First-principles data

a (0 1 0)-oriented Cr₂O₃ surface (Immm) (thickness t = 7.7 Å) was studied in DFT (r2SCAN) (remark: not the ground state), where its E_surf equals 1.32 J m⁻².
a (1 0 0)-oriented Rb₂Se₂O₇ surface (C2/c) was studied in DFT (r2SCAN), where its E_surf equals 0.15 J m⁻².